Computed values

Within r2SCAN+rVV10, Cs2SiTe3 (space group C2/m) is found to have a volume of the unit cell (Z = 4) of 1045 Å³.
Na6AsF12 (space group P-1) was studied in r2SCAN, where its unit cell volume (19 atoms) equals 253.8 Å³.
Ti3Zr5Se8 (space group Cm) was studied in r2SCAN, where its unit cell volume equals 626.4 Å³ and its number of formula units Z equals 2.
CoTa3B7 (space group Cmcm) was studied in r2SCAN, where its conventional cell volume (44 atoms) equals 393.8 Å³ and its volume per atom equals 8.950 Å³.
AlZr2NbO8 (space group I-4) was studied in PBEsol, where its cell volume V (Z = 2) equals 252.8 Å³ and its volume per atom equals 10.53 Å³.
CdI2-type SiS2 (space group P-3m1) was studied in r2SCAN+D3(BJ), where its conventional cell volume (Z = 1) equals 54.32 Å³.
Within PBEsol, CdPb2SSe2 (space group I4mm) is found to have a unit cell volume (Z = 2) of 307.4 Å³ and a volume per atom of 25.62 Å³.
TaTi2B6 (space group P6/mmm) was studied in r2SCAN, where its unit cell volume equals 78.41 Å³ and its number of formula units Z equals 1.
2H-silver gallium oxide was studied in r2SCAN, where its unit cell volume (Z = 2) equals 96.22 Å³.
La2MgTe4 (space group R-3m) was studied in optPBE-vdW, where its unit-cell volume (hexagonal axes, 21 atoms) equals 771.9 Å³.
PuCdF5 (space group C2/c) was studied in r2SCAN, where its volume of the conventional unit cell equals 505.7 Å³ and its number of atoms in the cell equals 28.
Within rev-vdW-DF2, PtAgKF6 (space group P312) is found to have a cell volume of 159.8 Å³ and a number of formula units Z of 1.